r2SCAN gives La4PdAu [P4/mcc, tetragonal] an average volume per atom of 30.3 A^3/atom.